Al2AuCo [P4/mmm] was studied in r²SCAN, where its total spin moment equals 0.00 μB/formula unit. Os2MnF12 [P-1] was studied in r2SCAN+U+rVV10, where its total spin moment equals 0.00 μB/formula unit. ErAlH6 [R-3m] was studied in HSEsol (remark: another spin order may be lower), where its total spin moment equals 3.00 μB/formula unit. Within r2SCAN+D4, ZrNI [R-3m] is found to have a total spin moment of 0.00 μB/formula unit. In2O5C [P1] was studied in HSE, where its total spin moment equals 0.00 μB/formula unit. BeZnO2 [I-42d] was studied in vdW-DF3-opt2, where its total spin moment equals 0.00 μB/formula unit. Ga2Ni5FeN2 [I4/mmm] was studied in GGA-PBE (remark: another spin order may be lower), where its total spin moment equals 2.13 μB/formula unit. V3P2O8 [P21/c] was studied in r²SCAN, where its total spin moment equals 0.00 μB/formula unit. perovskite WLaN3 was studied in r²SCAN, where its total spin moment equals 0.00 μB/formula unit. PrCdMg2 [Fm-3m] was studied in SCAN (remark: another spin order may be lower), where its total spin moment equals 2.61 μB/formula unit. GaLiF4 [P3] was studied in r²SCAN, where its total spin moment equals 0.00 μB/formula unit. Rh5Fe [P-3m1] was studied in r²SCAN, where its total spin moment equals 3.50 μB/formula unit. Within revTPSS, MnB2 [P6/mmm] is found to have a total spin moment of 0.00 μB/formula unit. Within HSE, double perovskite OsCrSr2O6 [R-3] is found to have a total spin moment of 0.00 μB/formula unit. Within r²SCAN, CoV2Hf [Pmma] (remark: the magnetic order is undecided) is found to have a total spin moment of 0.00 μB/formula unit. Within HSE06+D3, HgPb15O16 [Cm] is found to have a total spin moment of 0.00 μB/formula unit.